- monoclinic intermetallic Ti<sub>4</sub>TaRu (C2/m, no. 12), zirconium on the titanium site (Zr<sub>Ti</sub>) (next to 1 Ru), 1-in-24 replacement: r2SCAN average DOS within approximately ±0.4 eV of the Fermi level 1.073 states/eV per atom
- Al4Mn3O12Y(110) slab (Im-3, #204), top layer 2 O, then O, from the bulk band edges: r²SCAN+U E<sub>vac</sub> − E<sub>CBM</sub> 4.52 eV
- monoclinic PbSeO<sub>4</sub>: r2SCAN phonon cutoff frequency 921 cm⁻¹, highest zone-center longitudinal optical phonon frequency 921 cm⁻¹, ⟨ω<sub>ph</sub>⟩ 343 cm⁻¹, Debye temp. (from avg. phonon frequency) 659 K, max. phononic bandgap width 329 cm⁻¹, E<sub>ZPE</sub> 63.9 meV atom⁻¹
- orthorhombic AlNiCoZrY (Pmm2, no. 25), (1,1) superlattice: PBEsol average DOS within approximately ±0.4 eV of the Fermi level 0.938 states/eV per atom